Calculated properties

| compound | symmetry | system | method | remark | result | lab value |
|---|---|---|---|---|---|---|
| VMnS3 | P2_1/m, no. 11 | - | r²SCAN | - | NN V–S separation 2.28 angstrom; NN Mn–S separation 2.34 angstrom | - |
| Ag3TlNa2Br6 | C2/m, no. 12 | - | r²SCAN+rVV10 | - | atomic volume 26 Å^3/atom | - |
| PtPd2Zr | Cmcm, no. 63 | - | r²SCAN | metallic, and in good metals electrons carry most of the heat | κe at 300 K (Wiedemann–Franz, PBEsol) 43 W/(m·K); bulk-to-shear modulus ratio 2.59; vl 4.87 km/s; shear-wave speed cs 2.46 km/s; mean sound speed 2.76 km/s; θD 325 K; amorphous limit of the lattice thermal conductivity 0.85 W/(m·K) | - |
| CuW2Ta2 | I4/mmm, no. 139 | - | GGA-PBEsol | without LO-TO splitting | maximum zone-center phonon frequency (no LO-TO splitting) 204 cm^-1 | - |
| Al3AgLa3Ge2 | P-62m, no. 189 | - | r²SCAN | - | atomic volume 23 Å^3/atom | - |
| TiCaSrO4 | I4mm, no. 107 | - | r²SCAN | - | r2SCAN gap without SOC 2.39 eV | - |
| Zn4RhBa | Pmma, no. 51 | - | r²SCAN | - | atomic volume 21 Å^3/atom | - |
| CsNCO | R3m, no. 160 | - | HSE06+BSE | - | exciton binding energy (lowest direct state) 2.193 eV; EX (lowest bright state) 3.583 eV; 589 nm refractive index with excitonic contributions included 1.569 | - |
| CrNaAs2O7 | C2, no. 5 | - | r²SCAN+U | - | b-axis hole mass mh,b 8.6 mₑ; hole effective mass at 9° from the a axis 8.8 mₑ; mh* (9° from c*) 24 mₑ | - |
| LaSeF | P-6m2, no. 187 | - | r²SCAN with spin–orbit coupling | - | Sa (undoped, 900 K) -382 μV/K; Sc (undoped, 900 K) -462 μV/K | - |
| WYN3 | C2/c, no. 15 | C atom occupying a N lattice site (C(N)), 8f site at (0.14, 0.5, 0.44), most favorable growth conditions for the defect | r²SCAN with HSE06 band edges | further charges may be stable | formation energy (charge +3, Fermi level at VBM) -1.36 eV; formation energy (charge 0, Fermi level at VBM) 2.88 eV; formation energy (charge -1, Fermi level at VBM) 3.94 eV | - |
| Al4ZnAg3Y2 | P-4m2, no. 115 | - | r²SCAN | - | principal component of the electric field gradient at the yttrium site 3.86 ×10²¹ V/m²; quadrupole asymmetry parameter for yttrium 0.17; principal component of the electric field gradient at the zinc site -2.43 ×10²¹ V/m²; quadrupole asymmetry parameter for zinc 0.00; absolute value of the nuclear quadrupole coupling constant of zinc 7.18 MHz; highest NQR transition frequency for Zn 2.15 MHz | - |
| Sn3Y4La2O2 | I4/mmm, no. 139 | - | r²SCAN | - | bulk modulus K 74 GPa | - |
| Al2CdSeTe3 | P1, no. 1 | +3% uniaxial deformation along [010] | GGA-PBEsol | - | lowest optical-branch frequency at the BZ center (negative for an imaginary mode) 50.91 cm^-1; orientationally averaged electronic relative permittivity εr,∞ 7.939; isotropically averaged refractive index n(λ → ∞) 2.817 | - |
| CaEuCdSb2 | Cmc21 | - | r²SCAN+rVV10 | - | ρ_calc 5.95 g/cm³; formation energy with respect to competing phases 14 meV/atom; cohesive energy (E_coh) 3.27 eV/atom | - |
| Ca4Pd3Ag | P4/mmm | - | r²SCAN | - | NN Ca–Pd separation 3.04 angstrom; NN Ca–Ag separation 3.11 angstrom | - |
| Al2LiNa5F12 | R3, no. 146 | - | r²SCAN, of the electrons alone, at long wavelengths | - | linear birefringence 0.000; refractive index 1.361 | - |
| melt-quenched amorphous Si0.79B0.11Al0.1O1.45N0.3 | - | - | r²SCAN | a learned potential made the glass | total dielectric constant (electronic + ionic) 4.642 | - |
| Sn3SrTe4 | P4/mmm, no. 123 | - | r²SCAN+rVV10 | - | G-modulus 19.7 GPa; Young's modulus of elasticity 51.0 GPa; Poisson ratio 0.29; ρ_calc 5.96 g/cm³; bulk modulus under hydrostatic loading 41.3 GPa; universal anisotropy 8.0 | - |
| Cu3Au | Pmm2, no. 25 | - | SCAN+rVV10 | doubtful: it includes the strain energy of another functional's geometry | E_form 0.0 eV/atom | Cu3Au (phase not stated): formation enthalpy -6.84 kcal/mol (298.15 K) |
| OsTiSi | Ima2, no. 46 | - | r²SCAN | - | plasma frequency 1.92 eV; rms Fermi velocity ⟨v_F²⟩^(1/2) 2.64 ×10⁵ m/s; ρλ 38.8 ×10⁻¹⁶ Ω m²; minimum unscreened plasma frequency 1.34 eV; maximum Drude plasma frequency 2.59 eV; ρ0λ along the best axis 22.9 ×10⁻¹⁶ Ω m² | - |
| Ba2Ta5O9 | P4/mmm | (001) surface | r²SCAN | - | surface energy γ 1.1 J/m^2 | - |
| CdMgS2 | P-4m2, no. 115 | evaluated at temperature T = 300 K | r²SCAN | - | Λ_median of heat-carrying phonons 120 nm; κ-weighted median phonon speed 2.3 km/s; median relaxation time of heat-carrying phonons 58 ps | - |
| InNb14Ti | P4/mmm, no. 123 | - | r²SCAN | - | unscreened plasma energy of the conduction electrons 5.14 eV; lowest volume plasmon energy Ep 20.43 eV; localised surface plasmon Q factor (−ε1/ε2) for 633 nm light 0.49; solar absorptance αs (opaque) 32 %; visible light transmittance of a 10 nm film 22 %; hyperbolic spectral bandwidth Δ(ħω) 0.00 eV | - |